First-principles data

Task: estimate the PET-OMat-S (machine-learned potential) result for Hg3S2Te in P3m1.
Answer: unit cell volume (Z = 1) 181.0 Å³

Task: estimate the optB86b-vdW result for RbTi2(PO4)3 in R-3c.
Answer: unit cell volume (hexagonal axes) 1434 Å³ and number of atoms in the cell 108

Q: What does r²SCAN+rVV10 give for CsIn7S9 in Pmmn?
A: The cell volume V is 874.5 Å³ and the number of atoms in the cell is 34.

Task: estimate the r2SCAN result for Hf3Ta2N5 in C2/m.
Answer: cell volume (Z = 2) 223.6 Å³

Task: estimate the HSE06 result for Ba3CaMg4P4H4 in I4mm.
Answer: unit cell volume 669.2 Å³ and number of atoms in the cell 32

Task: estimate the PBEsol result for PtRhAl4 in P4/mmm.
Answer: volume of the unit cell 101.9 Å³ and number of atoms in the cell 6

Q: What does PET-OMAD-S (machine-learned potential) give for Cs2CaCdSb2 in P-4m2?
A: The volume of the conventional unit cell is 226.0 Å³ and the number of atoms in the cell is 6.

Q: What does r2SCAN give for K5Na2LiSi8 in P212121?
A: The unit cell volume (64 atoms) is 1820 Å³.

Q: What does SevenNet-0 (machine-learned potential) give for ordered In0.75Ga0.25Sb in P-43m?
A: The unit-cell volume is 279.3 Å³ and the number of atoms in the cell is 8.

Task: estimate the r2SCAN result for Li2AgGe in R-3m.
Answer: cell volume V (hexagonal axes, 48 atoms) 729.8 Å³

Task: estimate the r2SCAN result for BaLa2WO7 in P21/c.
Answer: unit cell volume 646.8 Å³ and number of atoms in the cell 44

Q: What does PBEsol give for TiTaW in Imma?
A: The volume of the conventional unit cell (12 atoms) is 199.7 Å³.

Task: estimate the r2SCAN result for Ce3Sn in Pm-3m.
Answer: unit cell volume 115.8 Å³, number of atoms in the cell 4 and volume per atom 28.94 Å³

Q: What does PET-MAD-S 1.6 (machine-learned potential) give for AuBr in Fm-3m?
A: The volume of the conventional unit cell (Z = 4) is 191.7 Å³ and the volume per atom is 23.96 Å³.

Task: estimate the r2SCAN result for HfCoIrGa in F-43m.
Answer: volume of the unit cell 237.4 Å³ and number of formula units Z 4

Q: What does r²SCAN+rVV10 give for Cu2CdSiS4 in P21/m?
A: The unit-cell volume (16 atoms) is 308.2 Å³.